crystal, space group, theory, remark, result
MoTe4Br, P-1, r2SCAN+rVV10, -, total magnetic moment 0.00 μB per formula unit
Ti5Ge3, "P63/mcm, No. 193", revTPSS, -, total magnetic moment 0.00 μB per formula unit
NbTeSe, P3m1, vdW-DF3-opt2, the magnetic order is undecided, total magnetic moment 0.21 μB/formula unit
KZn4SbP2, "R-3m, No. 166", PBE, -, net moment per formula unit 0.00 μB
MnP2O7, "P21, No. 4", PBE+U, other calculations of this phase find no net moment, total magnetic moment 3.0 μB/formula unit
TaTi2VO8, "Cm, No. 8", PBEsol, another spin order may be lower, total magnetization 2.00 μB per formula unit
K2Cu2Te5, Cmcm, r2SCAN+rVV10, -, net moment 0.00 μB/formula unit
Cs2VI2Br4, "I4/mmm, No. 139", r2SCAN+U+rVV10, -, net magnetic moment per f.u. 1.00 μ_B
Nd2MgTiO6, R-3, r2SCAN, 4f moments left out, net magnetic moment per f.u. 0.00 μ_B
MnPtPd2Ni4, "Pmmm, No. 47", LDA (VWN), another spin order may be lower, net magnetic moment per f.u. 6.55 μ_B
Cs2Te5, "C2/m, No. 12", r2SCAN+rVV10, -, total magnetic moment 0.00 μB per formula unit
Sr2VS4, "Pnn2, No. 34", r2SCAN+rVV10, -, total spin moment 1.00 μB per formula unit
zinc blende chromium(III) phosphide, -, r2SCAN, another spin order may be lower, net moment 3.00 μB/formula unit
CdGa2SnP4, "I-42m, No. 121", r2SCAN+rVV10, -, total magnetic moment 0.00 μB/formula unit
CeYNp2O6, Pm, r2SCAN, -, magnetic moment 9.0 μB/formula unit
LiInS2 (lithium indium disulfide), "P-4m2, No. 115", HSE06+D3, -, net moment per formula unit 0.00 μB